{"formula": "Zn2CrO4", "sg": "Imma", "xc": "r2SCAN+U", "crystallographic density Dx [g/cm^3]": 5.63}